{"compound": "triclinic AsTeSe₂", "space_group": "P1, #1", "method": "r2SCAN + SOC", "remark": "The undoped crystal's own electrons and holes change the coefficient by 10 μV/K or more up to 10¹⁸ per cm³ at 900 K, and the second set's often at heavier doping and lower temperature too. Those values hang on the gap, and on giving electrons and holes the same relaxation time. r2SCAN usually makes a gap too narrow. HSE06 gives these bands a gap of 1.35 eV", "intrinsic conductivity per unit relaxation time (σ/τ) at T = 600 K [×10¹⁸ per Ω m s]": 0.00054, "intrinsic conductivity per unit relaxation time (σ/τ) at T = 900 K [×10¹⁸ per Ω m s]": 0.022}
{"compound": "orthorhombic FeCdGa₅", "space_group": "Ama2, #40", "method": "SevenNet-l3i5 (machine-learned potential)", "atomic volume [Å3/atom]": 17}